DFT results

At the r2SCAN+rVV10 with HSE06 band edges level, the P-1 HfZrO4(101) [baddeleyite (-101)]/Fmmm Rb2P3(111) interface shows a band offset VBM(film) − VBM(substrate) of -3.47 eV and a band offset CBM(film) − CBM(substrate) of 0.54 eV. At the r2SCAN+rVV10 with HSE06 band edges level, the I-42m Cu2CdGeTe4(001)/Pnma BaCeO3(010) interface shows a band offset VBM(film) − VBM(substrate) of 1.56 eV and a band offset CBM(film) − CBM(substrate) of -1.81 eV. According to r2SCAN+rVV10 with HSE06 band edges, the P-6m2 InSe(0001)/R-3m KTbS2(0001) interface (remark: 4f levels left out) has a band offset VBM(film) − VBM(substrate) of -1.14 eV and a band offset CBM(film) − CBM(substrate) of -3.17 eV. At the r2SCAN+rVV10 with HSE06 band edges level, the P-43n Ag3PO4(110)/Pm-3m BaSnO3(110) interface shows a band offset VBM(film) − VBM(substrate) of 1.12 eV and a band offset CBM(film) − CBM(substrate) of 0.303 eV. According to r2SCAN+rVV10 with HSE06 band edges, the P42/mnm FeF2(001)/P-4m2 CdZnTe2(001) [zincblende (100)] interface has a band offset VBM(film) − VBM(substrate) of -0.633 eV and a band offset CBM(film) − CBM(substrate) of 1.55 eV. At the r2SCAN+rVV10 with HSE06 band edges level, the F-43m TiCoSb(100)/Fd-3m Si(100) interface shows a band offset VBM(film) − VBM(substrate) of -0.43 eV and a band offset CBM(film) − CBM(substrate) of -0.15 eV. At the r2SCAN+rVV10 with HSE06 band edges level, R-3m B6O(10-11) on R-3m Cs2O(10-14) shows a band offset VBM(film) − VBM(substrate) of -0.23 eV and a band offset CBM(film) − CBM(substrate) of 0.31 eV. According to r2SCAN+rVV10 with HSE06 band edges, Pnma Ca2Sn(100) on Cmc21 Si2N2O(110) has a band offset VBM(film) − VBM(substrate) of 3.99 eV and a band offset CBM(film) − CBM(substrate) of -2.28 eV.